Compound	Symmetry	Case	Functional	Remark	Result
Ba8Ta7O24	P3m1	-	r²SCAN	-	states at the Fermi level 0.12 per eV per atom
KNa2Tl3I6	C2/m	-	r2SCAN+rVV10	-	formation energy -1.11 eV per atom
PbGe2SeTe2	I4/mmm	-	GGA-PBEsol	-	lowest optical phonon at the zone centre (negative if imaginary) -70.38 cm⁻¹
La2Sn3Bi3	Pmmm	-	r2SCAN+rVV10	-	colour CIELAB (L*) 85; colour CIELAB (a*) -1; colour CIELAB (b*) 2; colour CIELAB (C*) 2
Li2CdPbO4	I-42m	-	SevenNet-0 (machine-learned potential)	doubtful: it relaxed to a cell whose proportions differ from the given one's by over 8%	formation energy -1.35 eV per atom
InAl5P2Bi4	P1	-	GGA-PBEsol	-	volume 28.5 Å³ per atom
w-aluminum nitride	-	(Si_Al–Si_Al) defect complex	HSE	shallow levels aren't counted	highest stable charge 2 e; lowest stable charge 0 e
Mg2SiO4 (magnesium orthosilicate)	P-3m1	(0001) plane strained biaxially by -0.8%	rigid-ion Morse (force field)	-	energy relative to the unstrained cell 0.914 meV/atom; mean in-plane stress, positive in tension -1.731 GPa
Pt2AlO6	Pnnm	-	HSE	-	calculated gap of one spin 2.86 eV
ZrTeS	P6_3mc	-	r2SCAN+rVV10	-	calculated band gap with spin-orbit coupling 0.00 eV
Sc2NiIrAl4	Amm2	-	r²SCAN	-	states at the Fermi level 0.55 per eV per atom
La2ScRh4Si3	P-4m2	-	r²SCAN	-	absorption of a small sphere in water (400 to 700 nm) 13 μm²/μm³; absorption of a small sphere in water (700 to 1350 nm) 6.8 μm²/μm³
KAuPuSe3	Cmcm	-	r2SCAN+rVV10	-	energy above hull 0.0 meV/atom; cohesive energy 4.01 eV/atom; density 7.44 g/cm³
2H-gallium(III) arsenide (21-30)	-	terminated by GaAs over GaAs	r²SCAN	-	tensile surface stress averaged over directions 0.4 N/m
Ta5GaGe2	I4/mcm	-	r²SCAN	-	volume 16.5 Å³ per atom
Ta2W3Si10	Cccm	-	r²SCAN	-	volume 13.8 Å³ per atom